{"formula": "orthorhombic MnScTiS4", "sg": "Imma", "xc": "r2SCAN", "cell volume (Z = 4) [Å³]": 569.2}